Calculated properties

[HSE06+D3] Hf3S5Te (space group P31m): unit cell volume = 221.8 Å³, number of formula units Z = 1
[r2SCAN+D3(BJ)] MgCdSn4O6 (space group Pm): unit cell volume = 207.9 Å³, number of formula units Z = 1
[r2SCAN+rVV10] Ge2SSe (space group Amm2): volume of the conventional unit cell = 170.8 Å³, number of formula units Z = 2
[DFT-PBEsol] SrCuSb (space group P63/mmc): unit cell volume = 151.7 Å³, number of formula units Z = 2
[DFT-r2SCAN] Pd2PtPb (space group P4/mmm): cell volume = 67.80 Å³, number of atoms in the cell = 4
[revPBE] CsErZnSe3 (space group Cmcm): volume of the conventional unit cell (Z = 4) = 776.9 Å³
[DFT-r2SCAN] CaPdTe (space group P63/mmc): unit cell volume = 144.6 Å³, number of atoms in the cell = 6
[r2SCAN+rVV10] KSbP2S6 (space group P212121): volume of the unit cell = 978.0 Å³, number of atoms in the cell = 40
[DFT-r2SCAN] In3AlN4 (indium aluminum nitride) (space group R-3m): unit cell volume (hexagonal axes) = 276.5 Å³, number of atoms in the cell = 24
[PBE+D3] Hg4STe2Se (space group Pmm2): conventional cell volume = 250.0 Å³, number of atoms in the cell = 8
[DFT-PBEsol] W-Pt compound WPt (space group P4/mmm): unit-cell volume (Z = 1) = 30.20 Å³
[vdW-DF3-opt2] Al4NAs2P (space group I-4): conventional cell volume = 297.0 Å³, number of atoms in the cell = 16, volume per atom = 18.56 Å³
[DFT-r2SCAN] Y2PdSi2 (space group P4/mbm): cell volume V = 196.3 Å³, number of atoms in the cell = 10
[DFT-HSE06] USi3 (uranium silicide) (space group Pm-3m): volume of the conventional unit cell (4 atoms) = 63.29 Å³
[MACE-MPA-0+D3(BJ) (machine-learned potential)] TaNbO5 (tantalum niobium oxide) (space group Pmn21): unit cell volume (14 atoms) = 199.6 Å³
[DFT-PBEsol] pyrochlore Mn2Y2O7: volume of the conventional unit cell = 955.3 Å³, number of atoms in the cell = 88, volume per atom = 10.86 Å³